Simulation summary

At the PBEsol+DMFT level, CuAsSe4 (space group C2/m) shows a Sommerfeld coefficient γ of 7.380 mJ/(mol K²).